First-principles data

We ran DFT-LDA on ordered Ga0.4Al0.6Sb (I-4m2) and found that its cell volume V (20 atoms) is 568.0 Å³.